First-principles data

r2SCAN predicts that CrNi14Ga in P4/mmm has a Vzz(Cr) of -0.35 ×10²¹ V/m², a Cr quadrupolar asymmetry parameter ηQ of 0.00, a Cr quadrupolar coupling magnitude of 1.25 MHz, a position of the highest-frequency peak in the chromium NQR spectrum of 0.626 MHz, a Vzz(Ga) of 0.09 ×10²¹ V/m² and a Ga quadrupolar asymmetry parameter ηQ of 0.00.
r2SCAN predicts that TiSbS2 in C2/c has a Vzz(Ti) of -3.05 ×10²¹ V/m², a Ti quadrupolar asymmetry parameter ηQ of 0.30, a Ti quadrupolar coupling magnitude of 18.2 MHz, a position of the highest-frequency peak in the titanium NQR spectrum of 3.87 MHz, a Vzz(Sb) of 28.8 ×10²¹ V/m² and a Sb quadrupolar asymmetry parameter ηQ of 0.10.
r2SCAN gives NbV6W5 in Immm a Vzz(Nb) of -1.34 ×10²¹ V/m², a Nb quadrupolar asymmetry parameter ηQ of 0.58, a Nb quadrupolar coupling magnitude of 10.4 MHz and a position of the highest-frequency peak in the niobium NQR spectrum of 1.68 MHz.
r2SCAN gives Ni4Al in Imma a Vzz(Al) of 0.71 ×10²¹ V/m², an Al quadrupolar asymmetry parameter ηQ of 0.91, an Al quadrupolar coupling magnitude of 2.52 MHz and a position of the highest-frequency peak in the aluminum NQR spectrum of 0.676 MHz.
r2SCAN predicts that Zr4ZnSb in P4/mcc has a Vzz(Zr) of 5.27 ×10²¹ V/m², a Zr quadrupolar asymmetry parameter ηQ of 0.54, a Zr quadrupolar coupling magnitude of 22.4 MHz, a position of the highest-frequency peak in the zirconium NQR spectrum of 6.40 MHz, a Vzz(Zn) of 2.63 ×10²¹ V/m² and a Zn quadrupolar asymmetry parameter ηQ of 0.00.
r²SCAN+U gives TlPbPuBr6 in P-31c a Vzz(Tl) of 0.85 ×10²¹ V/m², a Tl quadrupolar asymmetry parameter ηQ of 0.71, a Vzz(Pb) of 2.78 ×10²¹ V/m², a Pb quadrupolar asymmetry parameter ηQ of 0.14, a Vzz(Br) of -12.1 ×10²¹ V/m² and a Br quadrupolar asymmetry parameter ηQ of 0.22.
r²SCAN+rVV10 predicts that K3LiNp2Te6 in C2/m has a Vzz(Li) of 0.01 ×10²¹ V/m², a Li quadrupolar asymmetry parameter ηQ of 0.31, a Li quadrupolar coupling magnitude of 0.0096 MHz and a position of the highest-frequency peak in the lithium NQR spectrum of 0.0049 MHz.
r2SCAN predicts that HfTi2Ag in P4/mmm has a Vzz(Hf) of -4.20 ×10²¹ V/m², a Hf quadrupolar asymmetry parameter ηQ of 0.00, a Hf quadrupolar coupling magnitude of 342 MHz, a position of the highest-frequency peak in the hafnium NQR spectrum of 73.4 MHz, a Vzz(Ti) of 1.05 ×10²¹ V/m² and a Ti quadrupolar asymmetry parameter ηQ of 0.00.
r2SCAN predicts that Ca3Ru4Si4 in I-43m has a Vzz(Ca) of -6.26 ×10²¹ V/m², a Ca quadrupolar asymmetry parameter ηQ of 0.00, a Ca quadrupolar coupling magnitude of 6.18 MHz, a position of the highest-frequency peak in the calcium NQR spectrum of 1.32 MHz, a Vzz(Ru) of -5.34 ×10²¹ V/m² and a Ru quadrupolar asymmetry parameter ηQ of 0.00.
r²SCAN+U predicts that PbFePuO6 in P-31c has a Vzz(Pb) of -8.47 ×10²¹ V/m², a Pb quadrupolar asymmetry parameter ηQ of 0.04, a Vzz(Fe) of 1.66 ×10²¹ V/m², a Fe quadrupolar asymmetry parameter ηQ of 0.08, a Vzz(O) of -4.67 ×10²¹ V/m² and an O quadrupolar asymmetry parameter ηQ of 0.79.
r2SCAN gives Zr3Ga3Al in C2/m a Vzz(Al) of 1.52 ×10²¹ V/m², an Al quadrupolar asymmetry parameter ηQ of 0.46, an Al quadrupolar coupling magnitude of 5.38 MHz and a position of the highest-frequency peak in the aluminum NQR spectrum of 1.56 MHz.
r2SCAN predicts that Zr5BN4 in I4/m has a Vzz(B) of 0.43 ×10²¹ V/m², a B quadrupolar asymmetry parameter ηQ of 0.00, a B quadrupolar coupling magnitude of 0.423 MHz, a position of the highest-frequency peak in the boron NQR spectrum of 0.212 MHz, a Vzz(N) of 0.49 ×10²¹ V/m² and a N quadrupolar asymmetry parameter ηQ of 0.31.